Computed values

* Ra2Pd2Ag [Immm]: DFT (PBE) ρ 8.82 g/cm^3, atomisation energy per atom 2.91 eV atom⁻¹, density of states at the Fermi energy 0.39 per eV per atom
* PbGe3Te4 [R3m, rhombohedral]: DFT (r2SCAN) ρ 6.24 g/cm^3, atomisation energy per atom 3.05 eV atom⁻¹
* LuIrIn5 [P4/mmm, tetragonal]: DFT (r2SCAN) ρ 9.94 g/cm^3, formation energy with respect to competing phases -12 meV per atom, atomisation energy per atom 3.76 eV atom⁻¹, density of states at the Fermi energy 0.33 per eV per atom
* V-phase Sc2AlSi2: r²SCAN+rVV10 ρ 3.34 g/cm^3, formation energy with respect to competing phases -26 meV per atom, atomisation energy per atom 5.12 eV atom⁻¹, density of states at the Fermi energy 0.31 per eV per atom